First-principles data

ordered Sn1.25Si0.75Pb (No. 156), 1 GPa by DFT-r2SCAN -> mean atomic volume 32 Å3/atom
La4As3Te (No. 47) by r2SCAN+rVV10 -> elastic shear modulus 41.0 GPa, E 103 GPa, Poisson's ratio (μ) 0.25, density 6.19 g/cc, bulk modulus 69.5 GPa, A_U 1.2
cubic MgS(100) with a cubic CaSe(100) overlayer by r2SCAN+rVV10 -> ideal work of separation (W_sep) 0.344 J/m², shortest film–substrate distance 3.12 Å, interface dipole -0.0180 eV
L21 ScPd2Al, neutral vacancy on the Al sublattice, in the aluminum-rich limit by DFT-r2SCAN -> formation energy of the unrelaxed defect 2.75 eV
SnSbAs2 (No. 8) by SG4 -> mean atomic volume 24 Å3/atom
YMg4Pt5 (No. 123) by DFT-r2SCAN -> ε_2^inter(3 eV) 7.2, ε_2^inter(5 eV) 5.9
Rb2Mg5As4 (No. 63), vanadium at the Mg position, 8f site at (0, 0.36, 0.61) by DD-RSH-CAM -> (+/0) donor level below the conduction band 1.85 eV
Ir2AlSi (No. 11) by a learned potential, on a structure that the potential relaxed and DFT didn't -> volume after relaxation with a machine-learning interatomic potential instead of DFT 14.01 Å3/atom, MLFF formation energy E_form of the MLFF-optimised structure without DFT re-optimisation -0.702 eV/atom, MLIP energy above competing phases (MLIP-relaxed structure, no DFT relaxation) 133 meV per atom
monoclinic ZrO2 (P21/c), N on O's site next to interstitial F by DFT-HSE06 (remark: N_O–F_i(0) can rearrange into a lower defect; N_O–F_i can rearrange into a lower defect) -> (0/2-) transition level above the valence band 2.46 eV, (0/2-) transition level below the conduction band 2.74 eV
ScCo2NiC (No. 123) by DFT-r2SCAN -> mean net atomic charge of Sc from Bader analysis 1.57 e, mean net atomic charge of Co from Bader analysis -0.03 e, mean net atomic charge of Ni from Bader analysis -0.19 e, mean net atomic charge of C from Bader analysis -1.31 e
HfS2 (No. 194) by r2SCAN+rVV10 -> S NQCC (absolute value) 0.658 MHz, highest nuclear quadrupole resonance frequency of sulfur 0.329 MHz
Ag6CrSiO8 (I41/amd) by DFT-r2SCAN -> elastic modulus c11 100 GPa, elastic modulus c12 67.3 GPa, elastic modulus c13 71.3 GPa, elastic modulus c33 123 GPa, elastic modulus c44 28.6 GPa, elastic modulus c66 28.1 GPa
TiSnS3Se (No. 6), 4 GPa by HSEsol -> theoretical bandgap energy 0.0 eV
Mo3Se4S2 (P3m1) by HSE06 + spin-orbit coupling -> intrinsic electrical conductivity divided by the relaxation time at 600 K 0.0026 ×10¹⁸ per Ω m s, intrinsic electrical conductivity divided by the relaxation time at 900 K 0.060 ×10¹⁸ per Ω m s
YCu2AlGe (No. 107) by DFT-r2SCAN -> Y 4d partial density of states at the Fermi level per eV per Y atom 0.55, Cu 3d partial density of states at the Fermi level per eV per Cu atom 0.093, Al 3p partial density of states at the Fermi level per eV per Al atom 0.33, Ge 4s partial density of states at the Fermi level per eV per Ge atom 0.029, Ge 4p partial density of states at the Fermi level per eV per Ge atom 0.22
SrCuCo2F8 (Cmmm), (010) surface, 7.2 Å film by HISS -> net magnetic moment μ 0.6 Bohr magnetons per atom
TiWP2 (No. 187) by DFT-r2SCAN -> B_0 189 GPa
Fr3ICl2 (No. 164) by r2SCAN+rVV10 -> energy above the convex hull 57 meV per atom, density 4.93 g/cc, formation enthalpy with spin-orbit coupling -2.032 eV/atom
Pu3IBr7 (No. 8) by r2SCAN+rVV10 -> magnitude of the Pu spin magnetic moment with spin-orbit coupling 4.88 Bohr magnetons, net spin magnetisation including spin-orbit coupling 15.57 μB per formula unit
ordered CaGe0.5Si0.5N2 (No. 82), B at the Si position, 1 in every 4 substituted by DFT-PBEsol -> total spin magnetic moment of the cell 0.937 Bohr magnetons, maximum spin magnetic moment on a single atom 0.106 Bohr magnetons
PdB (No. 225) by DFT-r2SCAN -> ΔE_f 0.4 eV/atom
Zr8C7As2 (P-3m1) by DFT-r2SCAN -> mean atomic volume 15 Å3/atom
CePrN2 (No. 166) by DFT-r2SCAN -> lightness (L*) 58, a* 14, b* coordinate in CIELAB colour space 2, C* (CIELAB color) 14
C10H9ClN2O4 (No. 4) by r2SCAN + spin-orbit coupling -> valence-band spin splitting 2 meV, spin-splitting energy ΔE (CB) 0.00 meV